Computed values

r2SCAN gives AuCu₂Sc₃ [P4/mmm, no. 123] an energy above hull of 15 meV/atom, a cohesive energy of 4.35 eV/atom, a states at Fermi level of 0.62 per eV per atom, an unenhanced Sommerfeld coefficient of 8.76 mJ/(mol K²), a density of 7.15 g/cm³ and a formation energy with spin-orbit coupling of -0.478 eV/atom.
r2SCAN gives Zn₃Ru₂ [P4₁32, no. 213] an energy above hull of 20 meV/atom, a cohesive energy of 3.52 eV/atom, a states at Fermi level of 0.39 per eV per atom, an unenhanced Sommerfeld coefficient of 4.65 mJ/(mol K²) and a density of 9.33 g/cm³.
r2SCAN+U predicts that layered double perovskite Co₂LaBaO₆ has an energy above hull of 69 meV/atom, a states at Fermi level of 0.16 per eV per atom, an unenhanced Sommerfeld coefficient of 3.7 mJ/(mol K²) and a density of 6.80 g/cm³.
r2SCAN gives Cu₄LaSi₂ [Cmmm, no. 65] an energy above hull of 44 meV/atom, a cohesive energy of 4.52 eV/atom, a states at Fermi level of 0.29 per eV per atom, an unenhanced Sommerfeld coefficient of 4.90 mJ/(mol K²) and a density of 6.88 g/cm³.